Computed values

compound, space group, functional, remark, result
SmNiO3, "R-3, no. 148", DFT-HSE06, 4f levels left out, theoretical Eg^dir 1.92 eV
TaVO4, I41md, DFT-HSE06, -, theoretical Eg^dir 2.85 eV; theoretical band gap in the presence of spin-orbit coupling 2.81 eV
Ba8Sb4H2O, "I4/mmm, no. 139", DFT-HSE06, -, theoretical Eg^dir 1.14 eV; theoretical band gap in the presence of spin-orbit coupling 0.94 eV; theoretical direct band gap with SOC 0.94 eV
Li2TlReCl8, "P-1, no. 2", DFT-HSE06, -, theoretical Eg^dir 1.39 eV